HoMoB4 in Pbam
functional: r2SCAN
remark: 4f levels left out
energy above the convex hull: 0.0 meV/atom
density: 8.04 g cm⁻³

NaBC in P-6m2
functional: r2SCAN
average volume per atom: 9.5 Å³/atom

CaYPdPt in Amm2
functional: r2SCAN
EFG tensor eigenvalue Vzz for Pd: 4.94 ×10²¹ V/m²
EFG asymmetry parameter η at the Pd site: 0.91
absolute value of eQV_zz/h at the palladium nucleus: 78.9 MHz
highest NQR transition frequency for Pd: 21.2 MHz

tetragonal BaO2
functional: r2SCAN
in-plane (ab) electron effective mass: 0.44 m₀
electron effective mass along the c axis: 1.6 m₀

CuRh3O6 in Cmmm
functional: r2SCAN+U
electronic DOS at the Fermi energy: 0.43 per eV per atom

RuRhZnSn in F-43m, (100) surface, ending in RuRh over ZnSn
functional: r2SCAN
E_vac − EF: 4.13 eV

La7Ta3W4O30 in P-1
functional: G₀W₀@r2SCAN
theoretical G₀W₀ quasiparticle band gap: 5.42 eV

Ba4In2Te2Se5 in P4/mbm, Te-site vacancy
functional: r2SCAN+rVV10 with HSE06 band edges
remark: further charges may be stable
emission FWHM at 300 K for hole capture in charge state -1: 0.40 eV

YInSn in P3m1
functional: r2SCAN
ε2^inter(3 eV): 21
ε2^inter(5 eV): 6.4

AgCu2SbS4 in I-42m
functional: r2SCAN
bulk modulus K: 69 GPa

In3Se4, atomically thin sheet
functional: BLYP
electronic DOS in a window of about ±0.4 eV centered on the Fermi energy: 0.230 states/eV per atom

Mg4Rh3Cu in I4/mmm
functional: r2SCAN
rhodium 4d occupation number per atom: 8.9
Rh 4d-band center vs. EF (occupied states): -1.86 eV
copper 3d occupation number per atom: 9.8
Cu 3d-band center vs. EF (occupied states): -3.00 eV

CaLa2Th(BO3)4 in P-1, (011) slab
functional: r2SCAN
surface IP: 5.97 eV

LiTlPuCl6 in P-31c
functional: r2SCAN+rVV10
magnetic polarization J: 0.18 T

zinc-blende InAs in F-43m, self-trapped electron
functional: r2SCAN+rVV10
remark: no self-trapped carrier was found
self-trapping energy: 0.00 eV

Ca2MgAsN in P4/mmm
functional: r2SCAN
remark: has imaginary modes; without LO-TO splitting
ω_max(Γ): 545 cm^-1